With r2SCAN+rVV10 and r2SCAN, we obtain for Ba$_{6}$SSe$_{3}$Te$_{2}$ in C2/m a Fröhlich polaron coupling constant for holes of 2.49, a hole polaron binding energy of 54 meV, a hole-polaron mass m$_{pol}$ of 1.0 m0 and an effective LO phonon energy ħω_LO of 21 meV.
Calculations on the monoclinic gallium(III) selenide (010)/tetragonal zinc germanium arsenide (110) interface with r2SCAN+rVV10 yield a W$_{sep}$ of 1.21 J/m2, a minimum distance across the interface d$_{min}$ of 2.40 Å and an interface dipole potential of -0.41 eV.
Calculations on Al5P2AsSb2 in R3m (R3m order with 21% unlike pairs) with HSE06 yield a D$_{calc}$ of 3.524 g/cm3, a mean nearest-neighbor separation of 2.462 Å, an a of 4.089 Å and a length of lattice vector c of 100.6 Å.
With r2SCAN with spin–orbit coupling, we obtain for CuGaSTe in Cc (remark: The undoped crystal's own electrons and holes change the coefficient by 10 μV/K or more up to 10¹⁸ per cm³ at 900 K, and the second set's often at heavier doping and lower temperature too. Those values hang on the gap, and on giving electrons and holes the same relaxation time. r2SCAN usually makes a gap too narrow. HSE06 gives these bands a gap of 1.55 eV) a ratio of electrical conductivity to relaxation time at 600 K without doping of 0.00053 ×10¹⁸ per Ω m s and a ratio of electrical conductivity to relaxation time at 900 K without doping of 0.019 ×10¹⁸ per Ω m s.